Task: estimate the r²SCAN with spin–orbit coupling result for Zr₃Pd₄Bi₄ [I-42m].
Answer: SOC-induced valence-band spin splitting 40 meV, VB spin-splitting coefficient α 0.56 eV Å, conduction band spin-splitting energy 12 meV and SOC-induced spin-splitting parameter α (conduction band) 0.39 eV Å

Task: estimate the r²SCAN with spin–orbit coupling result for Cs₄Ge₃Br₁₀ [I4/mmm].
Answer: SOC-induced valence-band spin splitting 0.00 meV, VB spin-splitting coefficient α 0.00 eV Å, conduction band spin-splitting energy 0.00 meV and SOC-induced spin-splitting parameter α (conduction band) 0.00 eV Å

Q: What does r²SCAN with spin–orbit coupling give for SrMg2V2O8 [I41cd]?
A: The SOC-induced valence-band spin splitting is 0.00 meV and the conduction band spin-splitting energy is 0.00 meV.

Task: estimate the r²SCAN with spin–orbit coupling result for Ca₂TiO₄ [P2₁/c].
Answer: SOC-induced valence-band spin splitting 0.00 meV, VB spin-splitting coefficient α 0.00 eV Å, conduction band spin-splitting energy 0.00 meV and SOC-induced spin-splitting parameter α (conduction band) 0.00 eV Å

Task: estimate the r²SCAN with spin–orbit coupling result for CuPO4 [Pnma].
Answer: SOC-induced valence-band spin splitting 0.00 meV, VB spin-splitting coefficient α 0.00 eV Å, conduction band spin-splitting energy 0.00 meV and SOC-induced spin-splitting parameter α (conduction band) 0.00 eV Å

Task: estimate the r²SCAN with spin–orbit coupling result for CdC₁₀N₂H₈Br₂ [Cmmm].
Answer: SOC-induced valence-band spin splitting 0.00 meV, VB spin-splitting coefficient α 0.00 eV Å, conduction band spin-splitting energy 0.00 meV and SOC-induced spin-splitting parameter α (conduction band) 0.00 eV Å

Q: What does r²SCAN with spin–orbit coupling give for Zn₄V₂O₉ [P-3c1]?
A: The SOC-induced valence-band spin splitting is 0.00 meV, the VB spin-splitting coefficient α is 0.00 eV Å, the conduction band spin-splitting energy is 0.00 meV and the SOC-induced spin-splitting parameter α (conduction band) is 0.00 eV Å.

Task: estimate the r²SCAN with spin–orbit coupling result for PbPtPuO₆ [P-31c].
Answer: SOC-induced valence-band spin splitting 0.00 meV, VB spin-splitting coefficient α 0.00 eV Å, conduction band spin-splitting energy 0.00 meV and SOC-induced spin-splitting parameter α (conduction band) 0.00 eV Å